Simulation summary

We ran DFT (PBEsol) on Ni2Co3Ir (Amm2) and found that its volume is 11.2 Å³/atom.
We ran rev-vdW-DF2 on KCl5 (Cm) and found that its volume is 29.9 Å³/atom.